Calculated properties

| formula | symmetry | method | ΔEf [eV per atom] |
|---|---|---|---|
| tetragonal MgCuRb2F6 | P4/mmm | r2SCAN meta-GGA | -2.94 |
| monoclinic BiCuHf2 | P2_1/m | r2SCAN meta-GGA | -0.15 |